[DFT (r2SCAN)] ε-NiIn, neutral Va(In), Wyckoff 2d, x = 1/3, y = 2/3, z = 0.5, indium-rich growth: unrelaxed E_form = 2.64 eV, change in total magnetic moment = 0.0 μ_B